ZrFeCo4 (space group #216) | GAM | electronic DOS in a window of about ±0.2 eV centered on the Fermi energy: 1.095 states/eV per atom | spin polarisation near the Fermi level: -65.49 % | highest spin moment of any atom: 2.952 μ_B
Gd5C2Cl9 (space group P21/c) | r2SCAN (remark: the magnetic order is undecided) | maximum local magnetic moment: 6.95 μ_B | Js: 0.19 T | ferromagnetic stabilization energy relative to the lowest competing magnetic order: -4 meV per magnetic atom